| crystal | functional | remark | result |
|---|---|---|---|
| film of Cu(001) on TiSi-ended Mn5Si3-type Ti5Si3(0001) | r2SCAN+rVV10 | - | separation work 3.18 J m⁻²; min(W_sep, 2γ_metal) 3.18 J m⁻²; contact angle 55 deg; interface spacing 1.68 Å |
| TiO2(100) (P4_2/mnm)/SrZrN2(10-14) junction | r2SCAN+rVV10 | - | ideal work of separation (W_sep) 0.722 J m⁻²; minimum distance across the interface d_min 2.47 Å; interface dipole potential step ΔV 2.06 eV |
| film of Ti(0001) on Sr-ended orthorhombic perovskite-type SrHfO3(101) | r2SCAN+rVV10 | this method failed a lab check: a work of adhesion's change between two substrates | separation work 1.63 J m⁻²; min(W_sep, 2γ_metal) 1.63 J m⁻²; contact angle 109 deg |
| tetragonal GeO2(101)/AlGaN2(010) [wurtzite (10-10)] junction | r2SCAN+rVV10 | - | ideal work of separation (W_sep) 0.867 J m⁻²; minimum distance across the interface d_min 1.97 Å; interface dipole potential step ΔV 0.813 eV |
| Cu3Au(100)/Ta(100) junction | r2SCAN+rVV10 | - | ideal work of separation (W_sep) 3.88 J m⁻²; minimum distance across the interface d_min 2.57 Å; contact potential difference 0.712 eV |
| GaPO4(0001)/MoSe2(0001) junction | r2SCAN+rVV10 | - | ideal work of separation (W_sep) 0.273 J m⁻²; minimum distance across the interface d_min 2.71 Å; interface dipole potential step ΔV 0.992 eV |
| CuBSe2(103)/AlN(10-10) junction | r2SCAN+rVV10 | - | ideal work of separation (W_sep) 1.26 J m⁻²; minimum distance across the interface d_min 1.91 Å; interface dipole potential step ΔV 0.321 eV |
| P-4m2 AlInAs2(100) [zincblende (110)] on P42/nmc ZrO2(100) | r2SCAN+rVV10 | - | ideal work of separation (W_sep) 1.07 J m⁻²; minimum distance across the interface d_min 1.72 Å; interface dipole potential step ΔV 2.33 eV |
| KErS2(10-11)/CuGaS2(110) junction | r2SCAN+rVV10 | - | ideal work of separation (W_sep) 0.382 J m⁻²; minimum distance across the interface d_min 2.29 Å; interface dipole potential step ΔV -1.45 eV |
| Pm-3m LaPd3(100) on P42/ncm AuBr(001) | r2SCAN+rVV10 | this method failed a lab check: work of separation | ideal work of separation (W_sep) 0.984 J m⁻² |
| YSe(100)/cubic CdS(100) junction | r2SCAN+rVV10 | this method failed a lab check: work of separation | ideal work of separation (W_sep) 1.11 J m⁻² |
| Sb(0001) on Nb-ended NbB2(0001) (aluminium diboride structure) | r2SCAN+rVV10 | - | separation work 2.04 J m⁻²; min(W_sep, 2γ_metal) 0.60 J m⁻²; contact angle 0 deg; interface spacing 2.36 Å |